DFT results

| Formula | Symmetry | System | Method | Result |
|---|---|---|---|---|
| Zn$_{2}$IrY | Pnma, No. 62 | - | r²SCAN | average Bader volume per Y atom 16.0 Å³; average Bader volume per Ir atom 25.2 Å³; average Bader volume per Zn atom 16.0 Å³ |
| 3R-CuYO$_{2}$ | - | +1.5% shear, axes [11$\bar{2}$0] and [1$\bar{1}$00] | r²SCAN | avg. NN distance r$_{NN}$ 1.931 angstrom; min. Cu–1NN distance 1.817 angstrom; distance from Cu to its farthest first-shell neighbor 1.817 angstrom |
| t-Fe$_{3}$B | I$\bar{4}$, No. 82 | - | r²SCAN | orbital-resolved DOS at E$_{F}$ for Fe 3d (eV⁻¹ per Fe atom) 0.54; orbital-resolved DOS at E$_{F}$ for B 2p (eV⁻¹ per B atom) 0.19 |
| Al$_{2}$Fe$_{3}$Cr | Cmmm, No. 65 | - | r²SCAN | G 77.3 GPa; elastic modulus (E) 195 GPa; Poisson's ratio ν 0.26; density 6.25 g/cm^3; inverse volume compressibility 138 GPa; A^U 1.0 |
| Au$_{2}$MgF$_{8}$ | P2$_{1}$/c, No. 14 | for T = 300 K | r²SCAN | median v$_{g}$ of heat-carrying phonons along the direction of lowest κ 0.89 km s⁻¹; κ-weighted median phonon lifetime for transport along the least conductive direction 9.4 ps |
| Nb$_{10}$Si$_{7}$ | P$\bar{3}$1m, No. 162 | - | r²SCAN | spectral width of the hyperbolic regime 0.00 eV; interband ε$_{2}$ averaged over 800–2500 nm 46 |
| RbNa$_{2}$O$_{4}$ | P1, No. 1 | - | HSE06 | computed minimum direct energy gap 0.21 eV |
| CdAuNiSr | R3m, No. 160 | - | SevenNet-l3i5 (machine-learned potential) | frequency of the lowest Γ-point optical mode (negative values denote imaginary frequencies) 70.74 cm-1 |
| Al$_{2}$Pt$_{4}$ZrHf | P$\bar{6}$m2, No. 187 | - | r²SCAN | Drude plasma frequency 4.18 eV; rms electron group velocity at E$_{F}$ 4.73 ×10⁵ m/s; electrical resistivity times electron MFP 15.2 ×10⁻¹⁶ Ω m²; minimum unscreened plasma frequency 2.86 eV; maximum Drude plasma frequency 4.71 eV; ρ$_{0λ}$ along the best axis 12.4 ×10⁻¹⁶ Ω m² |
| MoRh$_{2}$O$_{6}$ | P4$_{2}$/mnm, No. 136 | - | HSE06 + SOC | hole effective mass along the heaviest direction 2.7 m0; DOS effective mass m*$_{DOS}$ (holes) 5.3 m0; effective density of states for holes at room temperature 3.1e+20 per cm³ |
| InHgCl | I4/mmm, No. 139 | - | r2SCAN+rVV10 | electron occupation of the 5d subshell per mercury atom 10; mean energy of the filled mercury 5d states measured from the Fermi level -7.32 eV; electron occupation of the 5s subshell per indium atom 1.8; mean energy of the filled indium 5s states measured from the Fermi level -4.03 eV; electron occupation of the 5p subshell per indium atom 1.1; electron occupation of the 3p subshell per chlorine atom 5.4 |
| Nb5Si2 | C2/c | - | r²SCAN | atomic volume 17.1 Å^3/atom |
| Sr$_{3}$RaCl$_{8}$ | I4/mmm, No. 139 | - | r2SCAN+rVV10 | V$_{zz}$ at the Ra nucleus 0.014 ×10²¹ V/m²; electric field gradient asymmetry η at the radium nucleus 0.00; V$_{zz}$ at the Cl nucleus -1.49 ×10²¹ V/m²; electric field gradient asymmetry η at the chlorine nucleus 0.19; unsigned quadrupole coupling constant (QCC) of Cl 2.94 MHz; highest Cl NQR frequency 1.48 MHz |
| AlNiTlF$_{6}$ | P312, No. 149 | (0001) biaxial strain, ε$_{∥}$ = +3.6%, ε$_{⊥}$ = 0 | r²SCAN | maximum spin magnetic moment on a single atom 1.770 Bohr magnetons; strain energy E$_{s}$ 14.77 meV atom⁻¹; direction-averaged in-plane stress σ$_{ip}$ (positive for tension) 4.620 GPa |
| film of Nb on Ga$_{2}$AsP (001) | - | - | r²SCAN | specific interface energy γ$_{i}$ -0.05 J m⁻² |
| Au$_{6}$Zr$_{2}$Mg | C2/m, No. 12 | - | r²SCAN | formation enthalpy -0.59 eV atom⁻¹ |